First-principles data

GGA-PBEsol predicts that BaNbO6PbTi (I4/mmm) (under 3 GPa) has a density of states within about 0.4 eV of the Fermi level of 0.225 states/eV per atom.
r2SCAN+D3(BJ) predicts that S3Se3SnTi2 (P3m1) has a density of 4.622 g/cm³, a mean distance to the nearest neighbour of 2.524 Å, a lattice constant a of 3.562 Å, a lattice constant c of 17.90 Å and a mean distance from the Ti site to its 6 nearest neighbours of 2.528 Å.
r2SCAN+rVV10 gives amorphous Si65B35 oxide (remark: a learned potential made the glass) a mean Born charge (B) of 2.25 e, a mean Born charge (O) of -1.57 e and a mean Born charge (Si) of 3.23 e.
r2SCAN meta-GGA gives ZnMo2O4 (Ima2) a largest atomic moment of 0.66 μB, a magnetisation of 0.00 T and a size of the spin polarisation at Fermi level of 0.00 %.
r2SCAN meta-GGA predicts that TaNb2Sn (Ama2) has a states at the Fermi level per eV per atom of its element (Ta 5d) of 1.40, a states at the Fermi level per eV per atom of its element (Nb 4d) of 1.41, a states at the Fermi level per eV per atom of its element (Sn 5s) of 0.030 and a states at the Fermi level per eV per atom of its element (Sn 5p) of 0.27.
r2SCAN meta-GGA predicts that C4TaTi3 (Cmmm) has an elastic constant (C44) of 210 GPa, an elastic constant (C55) of 223 GPa and an elastic constant (C66) of 209 GPa.
r2SCAN+rVV10 gives C5H11N3S (P21/c) an electron mass (at 11° from the normal to the ab plane) of 1.1 m_e, an electron mass (along b) of 3.1 m_e and an electron mass (at 11° from a) of 3.6 m_e.
r2SCAN meta-GGA gives Ti (titanium) (P63/mmc) a bulk modulus of 108 GPa. In the lab, Ti (hcp, P63/mmc) shows a bulk modulus of 110 GPa.
r2SCAN meta-GGA gives PtZn4 (Im-3m) an energy of formation of -0.30 eV per atom.
r2SCAN shifted to the HSE06 gap predicts that K3LiMo2O8 (P-3m1) has a refractive index at 589 nm (across c) of 1.83 and a refractive index at 589 nm (along c) of 1.87.
r2SCAN+U predicts that Cr3Li2O14P4 (P-1) has a volume of 11.4 Å³ per atom.
r2SCAN with independent particles and HSE06's gap, at 589 nm predicts that LaMo2O8Tl (I-4) has a birefringence at 589 nm, if that lies below the direct gap of 0.079 and a refractive index at 589 nm, if that lies below the direct gap of 2.28.
HSE06 hybrid DFT gives BiO6ScW (P-31c) a calculated band gap of 2.50 eV.
r2SCAN shifted to the HSE06 gap gives RhF3 (C2/c) a refractive index at 589 nm (along b) of 2.20, a refractive index at 589 nm (at 7° from c) of 2.24 and a refractive index at 589 nm (nearly perpendicular to the bc plane) of 2.70.
r2SCAN+rVV10 predicts that Ba7Pt3Sr (Cm) has a states at the Fermi level per eV per atom of its element (Ba 5d) of 0.56, a states at the Fermi level per eV per atom of its element (Sr 4d) of 0.35 and a states at the Fermi level per eV per atom of its element (Pt 5d) of 0.041.
r2SCAN+rVV10 gives As3CrFe3 (C2/m) a largest atomic moment of 2.98 μB, a magnetisation of 0.00 T, a size of the spin polarisation at Fermi level of 0.00 % and a lead of parallel spins over the best other order of -20 meV per magnetic atom.
r2SCAN meta-GGA gives AgGaAl4S8 (P-42m) an electron mass (in the ab plane) of 0.58 m_e and an electron mass (along c) of 1.4 m_e.
r2SCAN+rVV10 predicts that a (10-10) slab of B12H18N2Na2 (P-3m1) (terminated by H over H and NaN, from the bulk band edges) has a surface ionization energy of 6.93 eV.
r2SCAN+rVV10 with HSE06 band edges predicts that the Gd2BiO2(001) (I4/mmm)/BaNb2O6(021) (C2221) contact (remark: this method failed a lab check: a barrier's change between two metals on one substrate; 4f levels left out) has an electron barrier of 0.30 eV and a hole barrier of 4.04 eV.
r2SCAN+rVV10 predicts that the (100) surface of Ba2YGaTe5 (Cmc21) (ending in half a plane of Ba2YGaTe5 over Ba2YGaTe5) has an outer atoms move out from slab middle (Ba) of -0.11 Å, an outer atoms move out from slab middle (Y) of -0.52 Å and an outer atoms move out from slab middle (Ga) of -0.53 Å.
r2SCAN meta-GGA predicts that Ba5Sr (Cmmm) has a net moment of 0.00 μB per atom.
r2SCAN meta-GGA gives TaO2 (tantalum(IV) oxide) (I41/a) (T = 600 K) a frequency below which heat is carried (50%) of 70 cm-1 and a frequency below which heat is carried (90%) of 235 cm-1.
HSE06 + SOC predicts that electrons in BiMg2O6Sc (R3) has a Seebeck coefficient at 900 K (doping 1e+18 per cm³) of -584 μV/K, a Seebeck coefficient at 900 K (doping 1e+19 per cm³) of -388 μV/K, a Seebeck coefficient at 900 K (doping 1e+20 per cm³) of -203 μV/K and a Seebeck coefficient at 900 K (doping 1e+21 per cm³) of -85 μV/K.
r2SCAN meta-GGA predicts that Au2PdSn (I-4m2) has a plasma frequency of 6.41 eV, a rms Fermi velocity of 8.44 ×10⁵ m/s, a resistivity times mean free path of 10.6 ×10⁻¹⁶ Ω m², a lowest plasma frequency of 6.32 eV, a highest plasma frequency of 6.45 eV and a resistivity times mean free path along best axis of 9.98 ×10⁻¹⁶ Ω m².
r2SCAN meta-GGA gives Au2CuMg3 (Cmmm) a mean Bader basin volume (Mg) of 5.7 Å³, a mean Bader basin volume (Cu) of 23.2 Å³ and a mean Bader basin volume (Au) of 30.1 Å³.
r2SCAN+rVV10 predicts that YZn(100) (Pm-3m)/NaHoS2(10-14) (R-3m) (remark: this method failed a lab check: work of separation) has a work of separation of 1.07 J/m².
r2SCAN meta-GGA gives MoN2Ta (P321) a lattice constant a of 5.170 Å, a lattice constant c of 5.757 Å, a density of 11.40 g/cm³ and a mean distance to the nearest neighbour of 2.050 Å.
r2SCAN meta-GGA predicts that As3Ga2In4P3 (P3m1) (under 4 GPa) has a lowest optical phonon at the zone centre (negative if imaginary) of 30.24 cm⁻¹.
PET-OMAD-S (machine-learned potential) gives C2CuInTi4 (P-6m2) a lowest optical phonon at the zone centre (negative if imaginary) of 68.92 cm⁻¹.
r2SCAN meta-GGA predicts that Ga2PtSc (Cmcm) has a shear modulus of 58.6 GPa, a Young's modulus of 153 GPa, a Poisson ratio of 0.30, a density of 9.35 g/cm³, a hydrostatic bulk modulus of 128 GPa and a universal anisotropy index of 0.83.
r2SCAN+rVV10 predicts that salesite (copper(II) hydroxide iodate) has a mean phonon frequency (Cu) of 202 cm-1, a mean phonon frequency (H) of 1642 cm-1, a mean phonon frequency (I) of 195 cm-1 and a mean phonon frequency (O) of 430 cm-1.
HSE06+BSE gives AuAsO4 (C2/c) (on the lattice of AuPO4) a binding energy of the lowest direct exciton of 1.901 eV.